DFT results

HSE06 gives Y on Zr's site next to Y on Zr's site in monoclinic ZrO2 (P21/c) a binding energy of the complex (positive if bound) for (Y$_{Zr}$–Y$_{Zr}$)$^{0}$ from Y$_{Zr}^{0}$ + Y$_{Zr}^{0}$ of 1.16 eV and a binding energy of the complex (positive if bound) for (Y$_{Zr}$–Y$_{Zr}$)$^{2-}$ from Y$_{Zr}^{1-}$ + Y$_{Zr}^{1-}$ of -0.15 eV. r2SCAN predicts that the (Sn$_{In}$ + Si$_{Ga}$) complex in InGaZnO$_{4}$ (P2/m) (an ordered alloy) has a binding energy of the complex (positive if bound) for (Si$_{Ga}$–Sn$_{In}$)$^{2+}$ from Si$_{Ga}^{1+}$ + Sn$_{In}^{1+}$ of -0.38 eV. r2SCAN gives B on Ga's site next to B on Ga's site in wurtzite GaN (P63mc) a binding energy of the complex (positive if bound) for (B$_{Ga}$–B$_{Ga}$)$^{1+}$ from B$_{Ga}^{0}$ + B$_{Ga}^{1+}$ of 0.57 eV and a binding energy of the complex (positive if bound) for (B$_{Ga}$–B$_{Ga}$)$^{0}$ from B$_{Ga}^{0}$ + B$_{Ga}^{0}$ of -0.24 eV. PBE0 gives the (V$_{B}$ + Al$_{B}$) complex in h-BN (P6$_{3}$/mmc) (remark: v_B can rearrange into a lower defect) a binding energy of the complex (positive if bound) for (Al$_{B}$–V$_{B}$)$^{1-}$ from Al$_{B}^{0}$ + V$_{B}^{1-}$ of 1.42 eV. r2SCAN gives C on O's site next to N on O's site in α-quartz SiO2 (P3221) (remark: C_O–N_O(-3) may not be converged) a binding energy of the complex (positive if bound) for (C$_{O}$–N$_{O}$)$^{3-}$ from C$_{O}^{2-}$ + N$_{O}^{1-}$ of -1.23 eV. HSE06 gives the (Y$_{Al}$ + Y$_{Al}$) complex in 2H-AlN a binding energy of the complex (positive if bound) for (Y$_{Al}$–Y$_{Al}$)$^{1+}$ from Y$_{Al}^{0}$ + Y$_{Al}^{1+}$ of -0.08 eV, a binding energy of the complex (positive if bound) for (Y$_{Al}$–Y$_{Al}$)$^{0}$ from Y$_{Al}^{0}$ + Y$_{Al}^{0}$ of -0.14 eV and a binding energy of the complex (positive if bound) for (Y$_{Al}$–Y$_{Al}$)$^{1-}$ from Y$_{Al}^{0}$ + Y$_{Al}^{0}$ + e⁻ of -0.01 eV. r2SCAN predicts that the (Te$_{Si}$ + Ga$_{Si}$) complex in diamond cubic Si has a binding energy of the complex (positive if bound) for (Ga$_{Si}$–Te$_{Si}$)$^{1+}$ from Ga$_{Si}^{1-}$ + Te$_{Si}^{2+}$ of 1.27 eV and a binding energy of the complex (positive if bound) for (Ga$_{Si}$–Te$_{Si}$)$^{0}$ from Ga$_{Si}^{1-}$ + Te$_{Si}^{1+}$ of 0.94 eV. r2SCAN gives the (Al$_{Hf}$ + Al$_{Hf}$) complex in ferroelectric orthorhombic HfO$_{2}$ a binding energy of the complex (positive if bound) for (Al$_{Hf}$–Al$_{Hf}$)$^{2-}$ from Al$_{Hf}^{1-}$ + Al$_{Hf}^{1-}$ of 0.12 eV. PBE0 gives O on N's site next to a vacancy of N in β-Si3N4 (P63/m) (remark: the host may rearrange around O_N–v_N(-4); O_N–v_N(-4) may not be converged; the host may rearrange around O_N(-3); some electrons of O_N(-3) may be the host's own) a binding energy of the complex (positive if bound) for (O$_{N}$–V$_{N}$)$^{4-}$ from O$_{N}^{3-}$ + V$_{N}^{1-}$ of 1.00 eV.